{"formula": "tetragonal AlHg2CuS4", "sg": "#82", "xc": "GW (G0W0@r²SCAN)", "renormalisation factor Z at the valence-band maximum": 0.68, "quasiparticle renormalization factor Z at the CBM": 0.76}